First-principles data

| Crystal | Symmetry | System | Theory | Average DOS within approximately ±0.4 eV of the Fermi level [states/eV per atom] |
|---|---|---|---|---|
| orthorhombic MgLa2Zn4In3 | C222, #21 | - | MS0 | 0.371 |
| A15 Cr | - | lithium on a lattice site (14-fold site), 1 of 32 replaced | r2SCAN+rVV10 | 0.724 |